## NpIr2Si2 (P4/nmm), +1.5% uniaxial strain along [001]
DFT (PBEsol) results
remark: not the ground state
net spin moment: 0.7 Bohr magnetons per atom

## NbIrGe (P-42m)
optB86b-vdW results
remark: doubtful: it includes the strain energy of another functional's geometry
enthalpy of formation: -0.3 eV/atom

## ZrNiGa2 (No. 63)
DFT (r2SCAN) results
plasma energy: 3.58 eV
vF,rms: 3.89 ×10⁵ m/s
bulk resistivity × electron mean free path: 18.2 ×10⁻¹⁶ Ω m²
plasma frequency along the direction where it is lowest: 3.09 eV
maximum plasma frequency: 3.99 eV
ρλ along the most favorable axis: 14.3 ×10⁻¹⁶ Ω m²

## C6H3O3NI2 (P-1)
r2SCAN+rVV10 results
K0: 14 GPa

## TaWSSe3 (No. 164), under 8 GPa
HSE06+D3(BJ) results
calculated bandgap: 0.0 eV

## LaAu3C3 (C2/m)
DFT (r2SCAN) results
average volume per atom: 17 A^3/atom

## In2Al4N3As3 (P3m1)
DFT (PBEsol) results
lowest zone-center optical phonon frequency (negative if imaginary): 39.19 cm-1

## YIrGe (No. 129)
DFT (r2SCAN) results
interband part of Im ε(ω) at a photon energy of 3 eV: 12
interband part of Im ε(ω) at a photon energy of 5 eV: 9.6

## elemental silver (Ag), substitutional In, sublattice concentration 1/27
WC results
remark: doubtful
density of electronic states g(E) within roughly 0.4 eV on either side of the Fermi level: 0.317 states/eV per atom

## CsSbClF3 (No. 121), hole transport
HSE06 with spin–orbit coupling results
maximum PF/τ at room temperature: 8.1 ×10¹⁰ W/(m K² s)
maximum PF/τ at 600 K: 9.9 ×10¹⁰ W/(m K² s)
maximum PF/τ at 900 K: 8.9 ×10¹⁰ W/(m K² s)

## Mg2HgSe3(010) (No. 9)
DFT (r2SCAN) results
valence band maximum below the vacuum level: 6.3 eV

## NiUO4 (No. 74), temp. 600 K
r2SCAN+U results
upper cut-off frequency enclosing 50% of the integrated spectral thermal conductivity κ(ω) for 100 nm grains: 84 cm-1
upper cut-off frequency enclosing 90% of the integrated spectral thermal conductivity κ(ω) for 100 nm grains: 431 cm-1